With SG4, we obtain for monoclinic Rb₂LiAgThO₄ (space group Cm) an average electron effective mass of 0.68 m₀.
Calculations on tetragonal Ag₄WS₅ (space group I4̄) with r²SCAN+rVV10 yield a B0 of 36 GPa.